Calculated properties

Q: What does GGA-PBEsol give for orthorhombic LiCaCu2Al2 (Cmmm)?
A: The cell volume is 205.4 Å³ and the number of formula units Z is 2.

Q: What does PET-OMat-S (machine-learned potential) give for orthorhombic VNi3 (Pmmn)?
A: The cell volume is 89.24 Å³ and the number of formula units Z is 2.

Q: What does HSE06 give for tetragonal CdGa2SnAs4 (I-42m)?
A: The cell volume is 408.2 Å³ and the number of atoms in the cell is 16.

Task: estimate the r²SCAN result for cubic ScTaRuRh (F-43m).
Answer: cell volume (16 atoms) 256.0 Å³

Task: estimate the r²SCAN result for monoclinic TlMnS2 (C2/m).
Answer: cell volume 411.8 Å³ and number of atoms in the cell 16

Task: estimate the GFN1-xTB (tight binding) result for hexagonal TiMoS4 (P-6m2) (remark: doubtful: it relaxed to a cell whose proportions differ from the given one's by over 8%).
Answer: cell volume (6 atoms) 105.7 Å³

Q: What does rVV10 give for monoclinic MgSn2GeO4 (Pm)?
A: The cell volume (8 atoms) is 140.3 Å³.

Task: estimate the LDA result for YTi2Al4 (I4/mmm).
Answer: cell volume 244.0 Å³ and number of formula units Z 2

Q: What does r²SCAN give for hexagonal TlBiS2 (P63/mmc)?
A: The cell volume (8 atoms) is 218.2 Å³.

Q: What does GGA-PBEsol give for tetragonal Pt2Rh3Al5 (P4/mmm)?
A: The cell volume is 136.2 Å³, the number of formula units Z is 1 and the volume per atom is 13.62 Å³.

Task: estimate the GGA-PBEsol result for tetragonal SnInO4 (I-4m2).
Answer: cell volume 173.5 Å³ and number of formula units Z 2

Task: estimate the MACE-MPA-0+D3(BJ) (machine-learned potential) result for trigonal ZnIn2GeO6 (P-3m1).
Answer: cell volume 131.5 Å³ and number of atoms in the cell 10